Computed values

Within r2SCAN meta-GGA, an O_i^{0} center in strontium gallate (space group No. 40) (42-atom host supercell) is found to have a calculated HOMO-LUMO gap of 1.197 eV. A Cu_Zn center in PbCd2ZnSe4 (space group No. 8) (1-in-4 replacement) was studied in HSE06 hybrid DFT (remark: doubtful: the run may have ended in a false, metastable or unconverged electronic or spin state), where its calculated HOMO-LUMO gap equals 0.000 eV. A Sb_Se center (site 1 of 2) in a sheet of Zr3S2Se4 (1-in-12 replacement) was studied in DFT (PBEsol), where its calculated HOMO-LUMO gap equals 0.000 eV. A Bi_Sn center in CdGa2SnAs4 (space group No. 121) (1-in-5 replacement) was studied in DFT (PBEsol), where its calculated HOMO-LUMO gap equals 0.000 eV. A Nb_Hf center in MnHfF6 (space group No. 148) (1-in-4 replacement) was studied in DD-r²SCANH, where its calculated HOMO-LUMO gap equals 5.879 eV, its total spin magnetic moment of the cell equals 21 μ_B and its maximum atom-resolved spin moment equals 4.533 μ_B. Within DFT (PBEsol), a P_N center (next to 2 In, 2 Sc and 2 Y) in Y2Sc3In3N8 (space group No. 115) (1-in-16 replacement) is found to have a calculated HOMO-LUMO gap of 0.000 eV. Within HSE06 hybrid DFT, a Ga_Os^{0} center in OsGa2 (space group No. 70) (36-atom host supercell) is found to have a calculated HOMO-LUMO gap of 0.000 eV. A neutral Sn vacancy (site 2 of 2) in Sn2Pt2S3Se5 (space group P3m1) (48-atom cell) was studied in HSE06 hybrid DFT, where its calculated HOMO-LUMO gap equals 0.000 eV. Within HSE06 hybrid DFT, a V_Ge^{0} center (site 4 of 4) in ordered Sn0.125Ge0.875 (space group No. 115) (32-atom host supercell) is found to have a calculated HOMO-LUMO gap of 0.000 eV. A neutral H interstitial in K3CoN6O12 (space group Fm-3) (44-atom cell) was studied in HSE06 hybrid DFT, where its calculated HOMO-LUMO gap equals 2.672 eV, its total spin magnetic moment of the cell equals 1 μ_B and its maximum atom-resolved spin moment equals 0.261 μ_B. Within TPSS, stannite Cu2HgSiTe4 (space group No. 121) is found to have a calculated HOMO-LUMO gap of 0.156 eV. Within r2SCAN meta-GGA, a V_P^{0} center (site 1 of 2) in ordered InP0.4Sb0.6 (space group No. 8) (40-atom host supercell) is found to have a calculated HOMO-LUMO gap of 0.000 eV.